Calculated properties

Task: estimate the r²SCAN result for RbBeCrS3 (space group Cmcm).
Answer: field gradient Vzz (Rb) 5.25 ×10²¹ V/m², field gradient's asymmetry (Rb) 0.77, quadrupole coupling size (Rb) 16.9 MHz, highest NQR line (Rb) 9.27 MHz, field gradient Vzz (Be) -0.24 ×10²¹ V/m² and field gradient's asymmetry (Be) 0.56

Q: What does r²SCAN give for orthorhombic SrNiSn3 (space group Cmmm)?
A: The field gradient Vzz (Sr) is -1.46 ×10²¹ V/m², the field gradient's asymmetry (Sr) is 0.50, the quadrupole coupling size (Sr) is 10.7 MHz, the highest NQR line (Sr) is 1.75 MHz, the field gradient Vzz (Ni) is -3.75 ×10²¹ V/m² and the field gradient's asymmetry (Ni) is 0.29.

Q: What does r²SCAN give for trigonal LuGaTeO6 (space group P312)?
A: The field gradient Vzz (Lu) is -6.54 ×10²¹ V/m², the field gradient's asymmetry (Lu) is 0.00, the quadrupole coupling size (Lu) is 552 MHz, the highest NQR line (Lu) is 118 MHz, the field gradient Vzz (Ga) is 1.97 ×10²¹ V/m² and the field gradient's asymmetry (Ga) is 0.00.

Task: estimate the r²SCAN result for rhombohedral calcium uranate (CaUO4) (space group R-3m).
Answer: field gradient Vzz (Ca) -1.18 ×10²¹ V/m², field gradient's asymmetry (Ca) 0.00, quadrupole coupling size (Ca) 1.17 MHz, highest NQR line (Ca) 0.250 MHz, field gradient Vzz (U) 24.8 ×10²¹ V/m² and field gradient's asymmetry (U) 0.00

Q: What does r²SCAN give for KPtGe2 (space group Cmcm)?
A: The field gradient Vzz (K) is -1.86 ×10²¹ V/m², the field gradient's asymmetry (K) is 0.74, the quadrupole coupling size (K) is 2.72 MHz, the highest NQR line (K) is 1.48 MHz, the field gradient Vzz (Ge) is -2.99 ×10²¹ V/m² and the field gradient's asymmetry (Ge) is 0.88.

Q: What does r2SCAN+rVV10 give for monoclinic tin(II) phosphite (SnHPO3) (space group Cc)?
A: The field gradient Vzz (P) is -2.02 ×10²¹ V/m² and the field gradient's asymmetry (P) is 0.06.

Task: estimate the r²SCAN result for orthorhombic Ca7ZrN6 (space group Ibam).
Answer: field gradient Vzz (Zr) 9.96 ×10²¹ V/m², field gradient's asymmetry (Zr) 0.08, quadrupole coupling size (Zr) 42.4 MHz and highest NQR line (Zr) 12.7 MHz

Q: What does r2SCAN+rVV10 give for orthorhombic Ag2SeBr5 (space group Cmcm)?
A: The field gradient Vzz (Ag) is -5.13 ×10²¹ V/m², the field gradient's asymmetry (Ag) is 0.33, the field gradient Vzz (Se) is -47.4 ×10²¹ V/m² and the field gradient's asymmetry (Se) is 0.02.